When SnPt2Rh (space group P4/mmm) (+1.2% uniaxial strain parallel to [110]) is calculated with PET-OMat-S (machine-learned potential), the energy relative to the unstrained structure is 1.666 meV/atom and the uniaxial stress σ (positive in tension) is 2.679 GPa.